Task: estimate the r2SCAN result for Be3CuMn2 [#194].
Answer: density 5.46 g/cm³, cohesive energy 3.81 eV/atom and states at Fermi level 0.26 per eV per atom

Q: What does HSE06 give for Ba2BiLaO6 [#87]?
A: The calculated least direct gap is 3.79 eV.
Measurements on Ba2BiLaO6 (monoclinic double perovskite, C2/m) find an optical gap of 1.77 eV (powder, diffuse reflectance).

Q: What does r2SCAN give for AsMgPSi [#24]?
A: The calculated least direct gap is 1.56 eV.

Task: estimate the r2SCAN result for InO6SbSr2 [#14].
Answer: hole mass in the heaviest direction 2.67 mₑ, holes' distance to the next band at their edge 0.00 eV, electrons' least distance to the next band, among the states near their edge 2.71 eV, holes' least distance to the next band, among the states near their edge 0.00 eV, distance from the electrons' edge to the other spin's 0.00 eV and distance from the holes' edge to the other spin's 0.00 eV